compound	space group	system	method	remark	result
Zr₂Mo₂C₃	C2/m, monoclinic	-	r2SCAN meta-GGA	-	average imaginary part of the interband relative permittivity (800–2500 nm) 28
CdZn3Se2Te2	R3m	(11-20) surface, 6.3 Å film	DFT (PBEsol)	-	surface electron affinity (EA) 3.74 eV
Heusler Ru₂TiSn	-	V_Ti center, in the growth environment that most promotes this defect	r2SCAN with HSE06 band edges	further charges may be stable	formation energy E_f of the defect with charge -4 for a Fermi level at the top of the valence band 1.21 eV
Pt₂Cu	P1̄, triclinic	V_Cu (q = 0) center (next to 2 Cu and 10 Pt), Pt-rich limit, 36-atom supercell	HSE06 hybrid DFT	doubtful: it includes the strain energy of another functional's geometry	defect formation enthalpy ΔHf 0.97 eV
Sr2BiFeO6	I4/m	-	r2SCAN+U	-	strontium electric field gradient (Vzz) -6.10 ×10²¹ V/m²; ηQ(Sr) 0.00; Sr NQCC (absolute value) 45.0 MHz; highest ν_NQR(Sr) 7.50 MHz; bismuth electric field gradient (Vzz) 2.63 ×10²¹ V/m²; ηQ(Bi) 0.00
VFeIrGa	F4̄3m, cubic	-	r2SCAN + spin-orbit coupling	-	anisotropy constant K -4.52 MJ/m³; magnetocrystalline energy -1.5 meV per magnetic atom
K₃CdH₅	I4/mcm, tetragonal	-	DFT (PBEsol)	-	orientationally averaged effective hole mass (harmonic average) 2.036 m_0; G_Hill 12.15 GPa; Young's modulus E in the Hill approximation 29.49 GPa; c11 27.86 GPa; c12 8.25 GPa; c13 12.34 GPa
BeCN₂	I4̄m2, tetragonal	300 K	r2SCAN meta-GGA	-	cubic-to-harmonic force ratio in percent at classical thermal displacements 14; percentage of the inverse lifetime of heat-carrying phonons due to four-phonon collisions 15; percentage contribution of tunneling to thermal conductivity 1
NaTlMoBr₆	P3̄1c, trigonal	-	r2SCAN+U+rVV10	-	hull distance 26 meV per atom; volumetric mass density 4.90 g cm⁻³; formation enthalpy with spin-orbit coupling -0.994 eV per atom
Nb₅Mo	Cmmm, orthorhombic	-	HSEsol	doubtful: differences from other cells or methods may come from unequal k-meshes, smearings or other settings	lowest zone-centre optic mode frequency (negative when imaginary) 119.4 1/cm
Ti6VAl5	P2/m	-	MACE-MPA-0 (machine-learned potential)	-	lowest zone-centre optic mode frequency (negative when imaginary) 110.0 1/cm
LiCrSnS₄	Imma, orthorhombic	-	r2SCAN meta-GGA	-	mean force-constant self-term for Li 49 N/m; mean force-constant self-term for Cr 188 N/m; mean force-constant self-term for Sn 179 N/m; mean force-constant self-term for S 133 N/m
MgCd2WO6	R3	-	DFT (PBEsol)	-	lowest zone-centre optic mode frequency (negative when imaginary) 39.33 1/cm; average ε∞ 5.525; directionally averaged long-wavelength refractive index 2.350; extraordinary minus ordinary refractive index -0.040
Zr₂TiNi₄Sb₄	I4̄2m, tetragonal	-	r2SCAN meta-GGA	-	high-frequency dielectric constant 18.8; lattice contribution to the permittivity ε_latt 4.37; refractive index n 4.34; double refraction 0.050; reflectivity below the band gap 0.391; electronic dipole polarizability 43.9 Å³ per formula unit
Mo₂RuB₂	Pnnm, orthorhombic	(110)-oriented surface, outermost layer Ru, subsurface Mo	r2SCAN meta-GGA	-	work function φ 4.15 eV
ScFe₃Ge₂	P6₃/mmc, hexagonal	-	r2SCAN meta-GGA	-	formation energy from the elements -0.31 eV per atom